Simulation summary

HSE06 + spin-orbit coupling gives holes in Sn4GeTe4Se (R3m) a Seebeck coefficient at 900 K and a carrier concentration of 1e+18 cm⁻³ of -32 uV/K, a Seebeck coefficient at 900 K and a carrier concentration of 1e+19 cm⁻³ of 60 uV/K and a Seebeck coefficient at 900 K and a carrier concentration of 1e+20 cm⁻³ of 186 uV/K. r²SCAN + spin-orbit coupling gives hole carriers in HoIrSi<sub>3</sub> (I4mm) (remark: The undoped crystal's own electrons and holes change the coefficient by 10 μV/K or more up to 10²¹ per cm³ at 300 K, up to 10²¹ at 600 K and up to 10²¹ at 900 K, and the second set's often at heavier doping and lower temperature too. Those values hang on the overlap, and on giving electrons and holes the same relaxation time. In the DFT code and without spin-orbit coupling, HSE06 gives these bands no gap) a Seebeck coefficient at 900 K and a carrier concentration of 1e+18 cm⁻³ of 4 uV/K, a Seebeck coefficient at 900 K and a carrier concentration of 1e+19 cm⁻³ of 4 uV/K, a Seebeck coefficient at 900 K and a carrier concentration of 1e+20 cm⁻³ of 4 uV/K and a Seebeck coefficient at 900 K and a carrier concentration of 1e+21 cm⁻³ of 5 uV/K. r²SCAN + spin-orbit coupling predicts that n-type carriers in bodieite (Bi<sub>2</sub>(SO<sub>4</sub>)(TeO<sub>3</sub>)<sub>2</sub>) has a Seebeck coefficient at 900 K and a carrier concentration of 1e+18 cm⁻³ of -772 uV/K, a Seebeck coefficient at 900 K and a carrier concentration of 1e+19 cm⁻³ of -574 uV/K, a Seebeck coefficient at 900 K and a carrier concentration of 1e+20 cm⁻³ of -375 uV/K and a Seebeck coefficient at 900 K and a carrier concentration of 1e+21 cm⁻³ of -176 uV/K. r²SCAN + spin-orbit coupling predicts that hole carriers in zinc tin antimonide (ZnSnSb<sub>2</sub>) (I-42d) (remark: The undoped crystal's own electrons and holes change the coefficient by 10 μV/K or more up to 10¹⁸ per cm³ at 300 K, up to 10¹⁹ at 600 K and up to 10²⁰ at 900 K, and the second set's often at heavier doping and lower temperature too. Those values, of which some even have their sign reversed, hang on the gap, and on giving electrons and holes the same relaxation time. r2SCAN usually makes a gap too narrow) has a Seebeck coefficient at 900 K and a carrier concentration of 1e+18 cm⁻³ of -98 uV/K, a Seebeck coefficient at 900 K and a carrier concentration of 1e+19 cm⁻³ of -8 uV/K and a Seebeck coefficient at 900 K and a carrier concentration of 1e+20 cm⁻³ of 159 uV/K. HSE06 + spin-orbit coupling gives n-type carriers in Sr<sub>2</sub>ScInS<sub>5</sub> (Cmc2<sub>1</sub>) a Seebeck coefficient at 900 K and a carrier concentration of 1e+18 cm⁻³ of -605 uV/K, a Seebeck coefficient at 900 K and a carrier concentration of 1e+19 cm⁻³ of -407 uV/K, a Seebeck coefficient at 900 K and a carrier concentration of 1e+20 cm⁻³ of -218 uV/K and a Seebeck coefficient at 900 K and a carrier concentration of 1e+21 cm⁻³ of -67 uV/K. r²SCAN + spin-orbit coupling predicts that n-type carriers in Nb<sub>3</sub>TeCl<sub>7</sub> (P-3m1) (remark: The undoped crystal's own electrons and holes change the coefficient by 10 μV/K or more up to 10¹⁸ per cm³ at 600 K and up to 10¹⁹ at 900 K, and the second set's often at heavier doping and lower temperature too. Those values hang on the gap, and on giving electrons and holes the same relaxation time. r2SCAN usually makes a gap too narrow. HSE06 gives these bands a gap of 1.57 eV; The electrons are so heavy that they may hop rather than move in bands, which the calculation assumes) has a Seebeck coefficient at 900 K and a carrier concentration of 1e+18 cm⁻³ of -183 uV/K, a Seebeck coefficient at 900 K and a carrier concentration of 1e+19 cm⁻³ of -358 uV/K, a Seebeck coefficient at 900 K and a carrier concentration of 1e+20 cm⁻³ of -383 uV/K and a Seebeck coefficient at 900 K and a carrier concentration of 1e+21 cm⁻³ of -183 uV/K. r²SCAN + spin-orbit coupling gives n-type carriers in γ-tristrontium tungstate a Seebeck coefficient at 900 K and a carrier concentration of 1e+18 cm⁻³ of -714 uV/K, a Seebeck coefficient at 900 K and a carrier concentration of 1e+19 cm⁻³ of -516 uV/K, a Seebeck coefficient at 900 K and a carrier concentration of 1e+20 cm⁻³ of -317 uV/K and a Seebeck coefficient at 900 K and a carrier concentration of 1e+21 cm⁻³ of -114 uV/K. r²SCAN + spin-orbit coupling predicts that n-type carriers in BaAg<sub>2</sub>GeSe<sub>2</sub>S<sub>2</sub> (C2) (remark: The undoped crystal's own electrons and holes change the coefficient by 10 μV/K or more up to 10¹⁸ per cm³ at 900 K, and the second set's often at heavier doping and lower temperature too. Those values hang on the gap, and on giving electrons and holes the same relaxation time. r2SCAN usually makes a gap too narrow. HSE06 gives these bands a gap of 1.29 eV) has a Seebeck coefficient at 900 K and a carrier concentration of 1e+18 cm⁻³ of -448 uV/K, a Seebeck coefficient at 900 K and a carrier concentration of 1e+19 cm⁻³ of -382 uV/K, a Seebeck coefficient at 900 K and a carrier concentration of 1e+20 cm⁻³ of -199 uV/K and a Seebeck coefficient at 900 K and a carrier concentration of 1e+21 cm⁻³ of -78 uV/K. r²SCAN + spin-orbit coupling predicts that electrons in LaInTe2 (Amm2) (remark: The undoped crystal's own electrons and holes change the coefficient by 10 μV/K or more up to 10¹⁹ per cm³ at 600 K and up to 10¹⁹ at 900 K, and the second set's often at heavier doping and lower temperature too. Those values hang on the gap, and on giving electrons and holes the same relaxation time. r2SCAN usually makes a gap too narrow. HSE06 gives these bands a gap of 0.41 eV) has a Seebeck coefficient at 900 K and a carrier concentration of 1e+18 cm⁻³ of -59 uV/K, a Seebeck coefficient at 900 K and a carrier concentration of 1e+19 cm⁻³ of -144 uV/K, a Seebeck coefficient at 900 K and a carrier concentration of 1e+20 cm⁻³ of -204 uV/K and a Seebeck coefficient at 900 K and a carrier concentration of 1e+21 cm⁻³ of -96 uV/K. r²SCAN + spin-orbit coupling gives hole carriers in ordered Mg<sub>2</sub>Sn<sub>0.5</sub>Ge<sub>0.5</sub> (R-3m) (remark: The undoped crystal's own electrons and holes change the coefficient by 10 μV/K or more up to 10¹⁹ per cm³ at 300 K, up to 10¹⁹ at 600 K and up to 10²⁰ at 900 K, and the second set's often at heavier doping and lower temperature too. Those values, of which some even have their sign reversed, hang on the gap, and on giving electrons and holes the same relaxation time. r2SCAN usually makes a gap too narrow. HSE06 gives these bands a gap of 0.13 eV) a Seebeck coefficient at 900 K and a carrier concentration of 1e+18 cm⁻³ of -68 uV/K, a Seebeck coefficient at 900 K and a carrier concentration of 1e+19 cm⁻³ of -40 uV/K, a Seebeck coefficient at 900 K and a carrier concentration of 1e+20 cm⁻³ of 137 uV/K and a Seebeck coefficient at 900 K and a carrier concentration of 1e+21 cm⁻³ of 96 uV/K. HSE06 hybrid DFT predicts that electrons in ErAgSi (P-62m) has a Seebeck coefficient at 900 K and a carrier concentration of 1e+18 cm⁻³ of -13 uV/K, a Seebeck coefficient at 900 K and a carrier concentration of 1e+19 cm⁻³ of -14 uV/K, a Seebeck coefficient at 900 K and a carrier concentration of 1e+20 cm⁻³ of -20 uV/K and a Seebeck coefficient at 900 K and a carrier concentration of 1e+21 cm⁻³ of -38 uV/K. HSE06 + spin-orbit coupling predicts that n-type carriers in aluminium arsenite (AlAsO<sub>3</sub>) (R-3) has a Seebeck coefficient at 900 K and a carrier concentration of 1e+18 cm⁻³ of -784 uV/K, a Seebeck coefficient at 900 K and a carrier concentration of 1e+19 cm⁻³ of -586 uV/K, a Seebeck coefficient at 900 K and a carrier concentration of 1e+20 cm⁻³ of -388 uV/K and a Seebeck coefficient at 900 K and a carrier concentration of 1e+21 cm⁻³ of -190 uV/K. r²SCAN + spin-orbit coupling gives electrons in CuCo4GaS8 (F-43m) (remark: The undoped crystal's own electrons and holes change the coefficient by 10 μV/K or more up to 10¹⁸ per cm³ at 600 K and up to 10¹⁹ at 900 K, and the second set's often at heavier doping and lower temperature too. Those values hang on the gap, and on giving electrons and holes the same relaxation time. r2SCAN usually makes a gap too narrow. HSE06 gives these bands a gap of 1.56 eV) a Seebeck coefficient at 900 K and a carrier concentration of 1e+18 cm⁻³ of -411 uV/K, a Seebeck coefficient at 900 K and a carrier concentration of 1e+19 cm⁻³ of -501 uV/K, a Seebeck coefficient at 900 K and a carrier concentration of 1e+20 cm⁻³ of -404 uV/K and a Seebeck coefficient at 900 K and a carrier concentration of 1e+21 cm⁻³ of -212 uV/K. r²SCAN + spin-orbit coupling predicts that electrons in AgAlGeTe4 (I-4) (remark: The undoped crystal's own electrons and holes change the coefficient by 10 μV/K or more up to 10¹⁸ per cm³ at 600 K and up to 10¹⁹ at 900 K, and the second set's often at heavier doping and lower temperature too. Those values hang on the gap, and on giving electrons and holes the same relaxation time. r2SCAN usually makes a gap too narrow. HSE06 gives these bands a gap of 0.88 eV) has a Seebeck coefficient at 900 K and a carrier concentration of 1e+18 cm⁻³ of -121 uV/K, a Seebeck coefficient at 900 K and a carrier concentration of 1e+19 cm⁻³ of -304 uV/K, a Seebeck coefficient at 900 K and a carrier concentration of 1e+20 cm⁻³ of -165 uV/K and a Seebeck coefficient at 900 K and a carrier concentration of 1e+21 cm⁻³ of -82 uV/K. r²SCAN + spin-orbit coupling predicts that holes in Ca2NF (Fd-3m) (remark: The holes are so heavy that they may hop rather than move in bands, which the calculation assumes) has a Seebeck coefficient at 900 K and a carrier concentration of 1e+18 cm⁻³ of 932 uV/K, a Seebeck coefficient at 900 K and a carrier concentration of 1e+19 cm⁻³ of 734 uV/K, a Seebeck coefficient at 900 K and a carrier concentration of 1e+20 cm⁻³ of 535 uV/K and a Seebeck coefficient at 900 K and a carrier concentration of 1e+21 cm⁻³ of 336 uV/K. r²SCAN + spin-orbit coupling predicts that hole carriers in Sr<sub>6</sub>YSc(BO<sub>3</sub>)<sub>6</sub> (R-3) (remark: The holes are so heavy that they may hop rather than move in bands, which the calculation assumes) has a Seebeck coefficient at 900 K and a carrier concentration of 1e+18 cm⁻³ of 841 uV/K, a Seebeck coefficient at 900 K and a carrier concentration of 1e+19 cm⁻³ of 643 uV/K, a Seebeck coefficient at 900 K and a carrier concentration of 1e+20 cm⁻³ of 444 uV/K and a Seebeck coefficient at 900 K and a carrier concentration of 1e+21 cm⁻³ of 245 uV/K.